DFT results

r2SCAN predicts that antiperovskite Ho<sub>3</sub>AlC has an incompressibility of 87 GPa.
r2SCAN predicts that Li<sub>2</sub>TiWN<sub>4</sub> in Pc, No. 7 has an incompressibility of 78 GPa.
GFN1-xTB (tight binding) predicts that Ru<sub>9</sub>Pt in P-6m2, No. 187 has an incompressibility of 188 GPa.
r2SCAN gives NaSr<sub>2</sub>OsO<sub>6</sub> in P2<sub>1</sub>/c, No. 14 an incompressibility of 85 GPa.
r2SCAN predicts that Ba3SrTi2Re2O12 in Pn-3m has an incompressibility of 188 GPa.
MACE-MPA-0 (machine-learned potential) predicts that Zr<sub>2</sub>Nb<sub>2</sub>CN<sub>3</sub> in Cmmm, No. 65 has an incompressibility of 270 GPa.
r2SCAN gives V<sub>7</sub>Ir in I4/mmm, No. 139 an incompressibility of 225 GPa.
PBEsol gives ordered TiSb<sub>0.5</sub>P<sub>0.5</sub> in P6<sub>3</sub>/mmc, No. 194 an incompressibility of 126 GPa.